Simulation summary

AgGa2O2(AsO4) (space group C2/c) was studied in r²SCAN, where its electron effective mass equals 0.35 m_e.